2H-Ag | DFT (LDA) | conventional cell volume 32.20 Å³ | number of atoms in the cell 2
La3MgN in Pm-3m | DFT (r2SCAN) | conventional cell volume (5 atoms) 139.1 Å³
Cs2KIrO6 in Fm-3m | MACE-MPA-0 (machine-learned potential) | conventional cell volume (Z = 4) 767.7 Å³
RuCo3Ge2Si2 in Cm | DFT (r2SCAN) | conventional cell volume 207.3 Å³ | number of formula units Z 2 | volume per atom 12.96 Å³
Sc3InN4 in Pm-3m | optB86b-vdW | conventional cell volume (8 atoms) 93.90 Å³
WPt3Cu2 in P4/mmm | DFT-PBEsol | conventional cell volume (6 atoms) 83.01 Å³ | volume per atom 13.83 Å³
AgCuAl2 in P2/m | rev-vdW-DF2 | conventional cell volume (4 atoms) 60.65 Å³ | volume per atom 15.16 Å³
AgIn2AsS2 in I-4m2 | optB88-vdW | conventional cell volume (Z = 2) 325.0 Å³
HfTa2Nb3C6 in Cm | PET-MAD-S 1.6 (machine-learned potential) | conventional cell volume 273.1 Å³ | number of formula units Z 2
TaAgCu in P4/nmm | DFT-PBEsol | conventional cell volume (Z = 2) 92.00 Å³
Sr2CaMoO6 in C2/m | hybrid DFT (HSE06) | conventional cell volume 275.2 Å³ | number of atoms in the cell 20
Sr2PdH4 in I4/mmm | SevenNet-0 (machine-learned potential) | conventional cell volume 218.3 Å³ | number of atoms in the cell 14
delta-YH2 in Fm-3m | DFT (LDA) | conventional cell volume (Z = 4) 132.9 Å³
SnGeO4 in R-3m | DFT-PBEsol | conventional cell volume (hexagonal axes) 885.9 Å³ | number of atoms in the cell 36
Y2MnS4 in Fd-3m | DFT-PBEsol | conventional cell volume 1305 Å³ | number of atoms in the cell 56
Mn2Se2O7 in C2 | hybrid DFT (HSE06) | conventional cell volume (22 atoms) 310.2 Å³
TiV2 in P6/mmm | DFT (r2SCAN) | conventional cell volume 44.22 Å³ | number of atoms in the cell 3
ZnSnO2 in Imma | DFT (r2SCAN) | conventional cell volume 276.2 Å³ | number of atoms in the cell 16
SnZrS3 in R3m | DFT-PBEsol | conventional cell volume (hexagonal axes) 382.6 Å³ | number of formula units Z 3
Mg2Hg2Zn3CuS8 in Pm | PET-OMAD-S (machine-learned potential) | conventional cell volume (Z = 1) 337.7 Å³
LaCuBeAs2 in P3m1 | DFT (r2SCAN) | conventional cell volume 99.00 Å³ | number of formula units Z 1
Li2SrP2 in I4/mmm | LAK | conventional cell volume 187.1 Å³ | number of atoms in the cell 10 | volume per atom 18.71 Å³
Mg2ZnO3 in Immm | rigid-ion Morse (force field) | conventional cell volume (Z = 2) 112.4 Å³
K3Ag3Bi2 in R-3m | DFT (r2SCAN) | conventional cell volume (hexagonal axes) 770.5 Å³ | number of atoms in the cell 24